First-principles data

DFT-r2SCAN run on RuAs3O9 in P-1 finished: average partial charge on ruthenium by Bader partitioning = 1.70 e, average partial charge on arsenic by Bader partitioning = 2.80 e, average partial charge on oxygen by Bader partitioning = -1.12 e
DFT-r2SCAN run on Ca2Pt4AuGe3 in P-4m2 finished: average partial charge on calcium by Bader partitioning = 1.47 e, average partial charge on platinum by Bader partitioning = -0.92 e, average partial charge on gold by Bader partitioning = -0.41 e, average partial charge on germanium by Bader partitioning = 0.38 e
DFT-r2SCAN run on La2CuSbS6 in P21/c finished: average partial charge on lanthanum by Bader partitioning = 1.97 e, average partial charge on copper by Bader partitioning = 0.68 e, average partial charge on antimony by Bader partitioning = 1.58 e, average partial charge on sulfur by Bader partitioning = -1.03 e
DFT-r2SCAN run on Sc8Sb3PTe4 in R-3m finished: average partial charge on scandium by Bader partitioning = 1.58 e, average partial charge on antimony by Bader partitioning = -1.70 e, average partial charge on phosphorus by Bader partitioning = -2.07 e, average partial charge on tellurium by Bader partitioning = -1.36 e
DFT-r2SCAN run on CaAu2Zn3 in P6/mmm finished: average partial charge on calcium by Bader partitioning = 1.44 e, average partial charge on gold by Bader partitioning = -0.93 e, average partial charge on zinc by Bader partitioning = 0.14 e
DFT-r2SCAN run on Nb4FeP in P4/mcc finished: average partial charge on niobium by Bader partitioning = 0.62 e, average partial charge on iron by Bader partitioning = -1.08 e, average partial charge on phosphorus by Bader partitioning = -1.40 e
r²SCAN+rVV10 run on TlCaPO4 in P21/m finished: average partial charge on thallium by Bader partitioning = 0.82 e, average partial charge on calcium by Bader partitioning = 1.63 e, average partial charge on phosphorus by Bader partitioning = 3.84 e, average partial charge on oxygen by Bader partitioning = -1.57 e
DFT-r2SCAN run on Ba2Au4Ga3Sb in P-4m2 finished: average partial charge on barium by Bader partitioning = 1.33 e, average partial charge on gold by Bader partitioning = -0.91 e, average partial charge on gallium by Bader partitioning = 0.34 e, average partial charge on antimony by Bader partitioning = -0.03 e
DFT-r2SCAN run on MgAgAs in Pnma finished: average partial charge on magnesium by Bader partitioning = 1.64 e, average partial charge on silver by Bader partitioning = -0.13 e, average partial charge on arsenic by Bader partitioning = -1.52 e
DFT-r2SCAN run on Ta5MoMn4 in P4/mmm finished: average partial charge on tantalum by Bader partitioning = 0.71 e, average partial charge on molybdenum by Bader partitioning = -0.62 e, average partial charge on manganese by Bader partitioning = -0.73 e
DFT-r2SCAN run on Pd6CuAs in I4/mmm finished: average partial charge on palladium by Bader partitioning = -0.09 e, average partial charge on copper by Bader partitioning = 0.32 e, average partial charge on arsenic by Bader partitioning = 0.21 e
DFT-r2SCAN run on V4SbS8 in F-43m finished: average partial charge on vanadium by Bader partitioning = 1.50 e, average partial charge on antimony by Bader partitioning = 1.29 e, average partial charge on sulfur by Bader partitioning = -0.91 e
DFT-r2SCAN run on Y2AsSe in R-3m finished: average partial charge on yttrium by Bader partitioning = 1.77 e, average partial charge on arsenic by Bader partitioning = -1.99 e, average partial charge on selenium by Bader partitioning = -1.55 e
DFT-r2SCAN run on K3PdH5 in P4/mbm finished: average partial charge on potassium by Bader partitioning = 0.80 e, average partial charge on palladium by Bader partitioning = -0.07 e, average partial charge on hydrogen by Bader partitioning = -0.47 e
r²SCAN+rVV10 run on Ba2Sn3Bi4 in P-1 finished: average partial charge on barium by Bader partitioning = 1.24 e, average partial charge on tin by Bader partitioning = -0.20 e, average partial charge on bismuth by Bader partitioning = -0.48 e
DFT-r2SCAN run on CaGa3 in P63/mmc finished: average partial charge on calcium by Bader partitioning = 1.35 e, average partial charge on gallium by Bader partitioning = -0.45 e